Computed values

Q: What does r2SCAN give for Ca2NiRhZn (space group Imm2)?
A: The average partial charge on calcium by Bader partitioning is 1.29 e, the average partial charge on nickel by Bader partitioning is -0.87 e, the average partial charge on rhodium by Bader partitioning is -1.42 e and the average partial charge on zinc by Bader partitioning is -0.30 e.

Task: estimate the r2SCAN result for SnZn₂Mg₃ (space group #123).
Answer: average partial charge on magnesium by Bader partitioning 1.53 e, average partial charge on zinc by Bader partitioning -1.65 e and average partial charge on tin by Bader partitioning -1.28 e

Task: estimate the r²SCAN+rVV10 result for C₁₀H₁₅LiO₂S (space group #2).
Answer: average partial charge on lithium by Bader partitioning 0.89 e, average partial charge on hydrogen by Bader partitioning 0.03 e, average partial charge on carbon by Bader partitioning 0.08 e, average partial charge on oxygen by Bader partitioning -1.15 e and average partial charge on sulfur by Bader partitioning 0.13 e

Task: estimate the r2SCAN result for AuCo₈Zr₃ (space group #156).
Answer: average partial charge on zirconium by Bader partitioning 1.51 e, average partial charge on cobalt by Bader partitioning -0.45 e and average partial charge on gold by Bader partitioning -0.93 e

Q: What does r2SCAN give for Ba6Tl5 (space group Immm)?
A: The average partial charge on barium by Bader partitioning is 1.11 e and the average partial charge on thallium by Bader partitioning is -1.33 e.

Task: estimate the r²SCAN+rVV10 result for InAg₂CsCl₆ (space group #146).
Answer: average partial charge on cesium by Bader partitioning 0.87 e, average partial charge on silver by Bader partitioning 0.62 e, average partial charge on indium by Bader partitioning 1.73 e and average partial charge on chlorine by Bader partitioning -0.64 e

Task: estimate the r2SCAN result for Ba2Pd4ZnGe3 (space group P-4m2).
Answer: average partial charge on barium by Bader partitioning 1.27 e, average partial charge on palladium by Bader partitioning -0.65 e, average partial charge on zinc by Bader partitioning 0.25 e and average partial charge on germanium by Bader partitioning -0.06 e

Q: What does r²SCAN+U+rVV10 give for Fe₂NaRbBr₈ (space group #12)?
A: The average partial charge on rubidium by Bader partitioning is 0.88 e, the average partial charge on sodium by Bader partitioning is 0.88 e, the average partial charge on iron by Bader partitioning is 1.43 e and the average partial charge on bromine by Bader partitioning is -0.58 e.

Q: What does r²SCAN+rVV10 give for VCo₂Te₆ (space group #12)?
A: The average partial charge on cobalt by Bader partitioning is 0.12 e, the average partial charge on vanadium by Bader partitioning is 1.13 e and the average partial charge on tellurium by Bader partitioning is -0.23 e.

Q: What does r2SCAN give for VLiTeO₆ (space group #163)?
A: The average partial charge on lithium by Bader partitioning is 0.93 e, the average partial charge on vanadium by Bader partitioning is 2.37 e, the average partial charge on tellurium by Bader partitioning is 3.43 e and the average partial charge on oxygen by Bader partitioning is -1.12 e.

Q: What does r2SCAN give for K₃B₁₂H₁₂I (space group #166)?
A: The average partial charge on potassium by Bader partitioning is 0.88 e, the average partial charge on boron by Bader partitioning is 0.50 e, the average partial charge on hydrogen by Bader partitioning is -0.66 e and the average partial charge on iodine by Bader partitioning is -0.78 e.

Task: estimate the r²SCAN+rVV10 result for SrLiRbCl₄ (space group #11).
Answer: average partial charge on rubidium by Bader partitioning 0.88 e, average partial charge on lithium by Bader partitioning 0.89 e, average partial charge on strontium by Bader partitioning 1.63 e and average partial charge on chlorine by Bader partitioning -0.85 e

Task: estimate the r²SCAN+U+rVV10 result for C₁₄H₂₆CoO₂₀S₂ (space group #2).
Answer: average partial charge on cobalt by Bader partitioning 1.51 e, average partial charge on hydrogen by Bader partitioning 0.52 e, average partial charge on carbon by Bader partitioning 0.30 e, average partial charge on oxygen by Bader partitioning -1.29 e and average partial charge on sulfur by Bader partitioning 3.36 e

Q: What does r²SCAN+U give for InCrSbO6 (space group P42nm)?
A: The average partial charge on indium by Bader partitioning is 2.04 e, the average partial charge on chromium by Bader partitioning is 2.13 e, the average partial charge on antimony by Bader partitioning is 3.08 e and the average partial charge on oxygen by Bader partitioning is -1.21 e.

Q: What does r2SCAN give for CuPt₁₄Mo (space group #123)?
A: The average partial charge on molybdenum by Bader partitioning is 1.33 e, the average partial charge on platinum by Bader partitioning is -0.13 e and the average partial charge on copper by Bader partitioning is 0.50 e.

Task: estimate the r²SCAN+rVV10 result for Al₂AgKCl₈ (space group #148).
Answer: average partial charge on potassium by Bader partitioning 0.90 e, average partial charge on silver by Bader partitioning 0.66 e, average partial charge on aluminum by Bader partitioning 2.46 e and average partial charge on chlorine by Bader partitioning -0.81 e

Q: What does r2SCAN give for NiAs-type TiSe (space group P63/mmc)?
A: The average partial charge on titanium by Bader partitioning is 1.37 e and the average partial charge on selenium by Bader partitioning is -1.37 e.

Task: estimate the r2SCAN result for URb₂Sb₃O₁₂ (space group #166).
Answer: average partial charge on rubidium by Bader partitioning 0.92 e, average partial charge on uranium by Bader partitioning 3.05 e, average partial charge on antimony by Bader partitioning 3.14 e and average partial charge on oxygen by Bader partitioning -1.19 e

Task: estimate the r2SCAN result for Al₇Ga₂Mo₂ (space group #12).
Answer: average partial charge on molybdenum by Bader partitioning -2.10 e, average partial charge on gallium by Bader partitioning -1.34 e and average partial charge on aluminum by Bader partitioning 0.98 e

Task: estimate the r2SCAN result for Sn₂IrY₂ (space group #12).
Answer: average partial charge on yttrium by Bader partitioning 1.66 e, average partial charge on iridium by Bader partitioning -1.92 e and average partial charge on tin by Bader partitioning -0.70 e

Q: What does r2SCAN give for Ga₄Pd₂Y₃ (space group #12)?
A: The average partial charge on yttrium by Bader partitioning is 1.69 e, the average partial charge on palladium by Bader partitioning is -1.32 e and the average partial charge on gallium by Bader partitioning is -0.61 e.

Q: What does r2SCAN give for Ga₂Ru₃Mo (space group #123)?
A: The average partial charge on molybdenum by Bader partitioning is 0.76 e, the average partial charge on ruthenium by Bader partitioning is -0.61 e and the average partial charge on gallium by Bader partitioning is 0.53 e.

Q: What does r2SCAN give for Cs2AgMg2F7 (space group I4/mmm)?
A: The average partial charge on cesium by Bader partitioning is 0.90 e, the average partial charge on silver by Bader partitioning is 0.81 e, the average partial charge on magnesium by Bader partitioning is 1.79 e and the average partial charge on fluorine by Bader partitioning is -0.88 e.

Q: What does r2SCAN give for AgCu₃ (space group #12)?
A: The average partial charge on copper by Bader partitioning is 0.06 e and the average partial charge on silver by Bader partitioning is -0.17 e.

Task: estimate the r2SCAN result for AlPt₄Sc₃ (space group #123).
Answer: average partial charge on scandium by Bader partitioning 1.68 e, average partial charge on platinum by Bader partitioning -1.76 e and average partial charge on aluminum by Bader partitioning 2.00 e

Task: estimate the r²SCAN+rVV10 result for C₁₂H₁₂CuN₂O₂S (space group #2).
Answer: average partial charge on nitrogen by Bader partitioning -1.38 e, average partial charge on hydrogen by Bader partitioning 0.06 e, average partial charge on copper by Bader partitioning 1.20 e, average partial charge on carbon by Bader partitioning 0.25 e, average partial charge on oxygen by Bader partitioning -1.15 e and average partial charge on sulfur by Bader partitioning 0.18 e

Task: estimate the r2SCAN result for PtNi₄W (space group #216).
Answer: average partial charge on tungsten by Bader partitioning 1.08 e, average partial charge on nickel by Bader partitioning -0.09 e and average partial charge on platinum by Bader partitioning -0.73 e

Task: estimate the r2SCAN result for CuCoHf₄As₂ (space group #6).
Answer: average partial charge on hafnium by Bader partitioning 1.49 e, average partial charge on cobalt by Bader partitioning -1.50 e, average partial charge on copper by Bader partitioning -1.29 e and average partial charge on arsenic by Bader partitioning -1.58 e

Q: What does r²SCAN+U give for MnGa2F6 (space group C2/c)?
A: The average partial charge on manganese by Bader partitioning is 1.69 e, the average partial charge on gallium by Bader partitioning is 1.49 e and the average partial charge on fluorine by Bader partitioning is -0.78 e.

Task: estimate the r2SCAN result for V₂Sc₄Ge₃C₃ (space group #15).
Answer: average partial charge on scandium by Bader partitioning 1.61 e, average partial charge on vanadium by Bader partitioning 1.33 e, average partial charge on germanium by Bader partitioning -1.06 e and average partial charge on carbon by Bader partitioning -1.98 e

Q: What does r2SCAN give for Sr3Pd4Zn2 (space group C2/m)?
A: The average partial charge on strontium by Bader partitioning is 1.33 e, the average partial charge on palladium by Bader partitioning is -0.98 e and the average partial charge on zinc by Bader partitioning is -0.03 e.

Task: estimate the r²SCAN+rVV10 result for UCl₄F (space group #87).
Answer: average partial charge on uranium by Bader partitioning 2.64 e, average partial charge on chlorine by Bader partitioning -0.48 e and average partial charge on fluorine by Bader partitioning -0.72 e